Calculated properties

Crystal & Symmetry & Case & Functional & Remark & Result \\
\hline
Zr$_{4}$MoCu$_{3}$ & P4/mmm, tetragonal & - & r²SCAN & - & first-neighbor distance r(Zr–Cu) 2.84 Å; first-neighbor distance r(Zr–Mo) 2.84 Å \\
Sr$_{2}$FeGeN & P2$_{1}$/m, monoclinic & - & HSE & - & calculated energy gap 0.00 eV \\
NaLi$_{2}$CoF$_{6}$ & P1, triclinic & - & r2SCAN+U & - & VB1–VB2 splitting in the spin channel of the VBM 0.03 eV \\
GeAs4Se8 & F-43m & - & r2SCAN with spin–orbit coupling & The undoped crystal's own electrons and holes change the coefficient by 10 μV/K or more up to 10¹⁸ per cm³ at 600 K and up to 10¹⁹ at 900 K, and the second set's often at heavier doping and lower temperature too. Those values, of which some even have their sign reversed, hang on the gap, and on giving electrons and holes the same relaxation time. r2SCAN usually makes a gap too narrow. HSE06 gives these bands a gap of 0.85 eV & thermoelectric power of the undoped crystal at 300 K with density-of-states scattering -862 μV K⁻¹; thermoelectric power of the undoped crystal at 600 K with density-of-states scattering -455 μV K⁻¹; thermoelectric power of the undoped crystal at 900 K with density-of-states scattering -312 μV K⁻¹ \\
BaAuSeF & Cmme & - & r2SCAN with spin–orbit coupling & - & conductivity-to-relaxation-time ratio (undoped, a direction, 900 K) 9.7e-05 ×10¹⁸ per Ω m s; undoped electrical conductivity over relaxation time along the b axis at 900 K 0.00013 ×10¹⁸ per Ω m s; intrinsic c-axis conductivity normalised by the relaxation time τ at 900 K 1.7e-05 ×10¹⁸ per Ω m s \\
MoW$_{3}$Te$_{8}$ & P-1, triclinic & - & r2SCAN+D3(BJ) & - & volume per atom 26.0 Å3/atom \\
MnTi$_{2}$(PO$_{4}$)$_{3}$ & R-3c, rhombohedral & - & r2SCAN+U & - & C$_{11}$ 242 GPa; C$_{12}$ 111 GPa; C$_{13}$ 94.0 GPa; C$_{33}$ 200 GPa; C$_{44}$ 58.5 GPa; C$_{14}$ -3.8 GPa \\
Si–Al–Na–O glass (25.6 at.% Si, 5.9 at.% Al, 5.6 at.% Na and 62.9 at.% O) & - & - & r²SCAN & a learned potential made the glass & static dielectric constant 5.04 \\
berndtite (tin(IV) sulfide) & P-3m1, trigonal & sulfur vacancy defect & r2SCAN+rVV10 with HSE06 band edges & further charges may be stable & emission linewidth at 300 K for hole capture by the +1 charge state 0.42 eV \\
Y4InN3 & P63/mmc & (0001) surface & r²SCAN & on the Y side of (0001), nearest to Y & r2SCAN H$_{2}$(g) dissociative chemisorption barrier 0.148 eV; r2SCAN saddle-point energy for H$_{2}$ dissociation 0.15 eV \\
tetraphosphorus nonaoxide & Pnma, orthorhombic & - & r2SCAN+rVV10 & - & net spin moment 0.00 Bohr magnetons per atom \\
BaCaZnBi$_{2}$ & Cmc2$_{1}$, orthorhombic & - & mBEEF & - & calculated energy gap 0.24 eV \\
vaterite-type gadolinium borate & C2/c, monoclinic & at T = 300 K & r²SCAN & - & lattice contribution to the thermal conductivity 7.2 W/m·K; isotope-pure lattice thermal conductivity (LTC) 7.2 W/m·K; κ$_{ph}$ with boundary scattering for 100 nm grains 3.8 W/m·K; phonon thermal diffusivity 3.1 mm²/s; constant-volume heat capacity 2.34 MJ/(m³ K); anharmonic phonon linewidth as a percentage of phonon frequency (weighted by heat capacity) 1.7 \\
AgGa2Al9 & P4/mmm & - & r²SCAN & - & smallest aluminum–aluminum separation d$_{min}$ 2.72 Å; smallest gallium–gallium separation d$_{min}$ 2.72 Å; first-neighbor distance r(Ag–Ga) 2.75 Å \\
In$_{2}$O$_{3}$ glass & - & interstitial fluorine atom, avg. over sites & HSE & this method failed its lab check; a learned potential made the glass & (0/1-) defect level above the top of the valence band 1.05 eV; (0/1-) defect level below the bottom of the conduction band 1.08 eV \\
Cs2BiSb2 & Fmmm & - & r2SCAN shifted to the HSE06 gap with spin–orbit coupling & - & static refractive index n(0) 3.31; optical dielectric constant 11.0; refractive index at 589 nm 3.16; long-wavelength birefringence 1.545; birefringence at 589 nm 1.049; E$_{onset}$ (direct absorption, α = 1/μm) 0.48 eV \\
YNi$_{4}$Sn & Cmmm, orthorhombic & - & MACE-MPA-0 (machine-learned potential) & - & lowest zone-center optical phonon frequency (negative if imaginary) 73.01 1/cm \\
lanthanum tungsten nitride & R3c, rhombohedral & temperature: 300 & Boltzmann equation in PET-MAD, on a structure that the potential relaxed and DFT didn't & - & Tr(κ$_{L}$)/3 at 300 K (BTE, ML interatomic potential) 9.28 W/m·K; κ$_{L}$ along the highest-κ$_{L}$ direction (BTE, MLIP, 300 K) 9.72 W/m·K; phonon thermal conductivity κ$_{ph}$ in the direction where it is lowest, from the Boltzmann equation with an ML potential at 300 K 8.39 W/m·K; ratio of maximum to minimum directional lattice thermal conductivity at 300 K from the Boltzmann transport equation with a machine learning interatomic potential 1.16; isotopically pure mean κ$_{L}$ at 300 K (MLIP, BTE) 9.30 W/m·K; mean relative phonon linewidth at 300 K (BTE, machine-learning potential) 1.75 % \\
Ca$_{2}$GeS$_{4}$ & Pnma, orthorhombic & - & r²SCAN & - & formation energy per atom -1.61 eV per atom \\
Ag$_{5}$Ga$_{2}$Al$_{4}$ & C2/m, monoclinic & - & r²SCAN & - & average Ag Bader charge -0.47 e; average Ga Bader charge -0.35 e; average Al Bader charge 0.77 e \\
NaSmP$_{4}$O$_{12}$ & P2$_{1}$/c, monoclinic & - & r²SCAN & - & C$_{46}$ -2.4 GPa \\
Bi$_{6}$HfO$_{8}$(PO$_{4}$)$_{2}$ & C2, monoclinic & nitrogen at the oxygen position, Wyckoff 2b, (x, y, z) = (0, 0.76, 0.5) & r2SCAN with HSE06 band edges & further charges may be stable & zero-phonon transition energy for electron capture by the q = 0 defect 2.90 eV; reorganisation energy λ for electron capture by a centre of charge 0 0.78 eV; average phonon energy for electron capture in charge state 0 48 meV; Huang–Rhys factor S (lower bound, electron capture, q = 0) 16.1; photoluminescence peak energy for radiative recombination of a conduction-band electron with the defect in charge state 0 2.13 eV \\
GeSi$_{2}$Se$_{6}$ & C2/c, monoclinic & - & r2SCAN+rVV10 & - & zz component of the Ge electric-field-gradient tensor in its principal axis system -2.04 ×10²¹ V/m²; EFG asymmetry parameter η at the Ge site 0.14; magnitude of C$_{Q}$(Ge) 9.68 MHz; highest nuclear quadrupole resonance frequency of germanium 1.61 MHz; zz component of the Si electric-field-gradient tensor in its principal axis system -1.19 ×10²¹ V/m²; EFG asymmetry parameter η at the Si site 0.85 \\
Mo$_{2}$RhB$_{2}$ & Immm, orthorhombic & - & r²SCAN & - & Im ε$_{inter}$ at ħω = 3 eV 20; Im ε$_{inter}$ at ħω = 5 eV 12 \\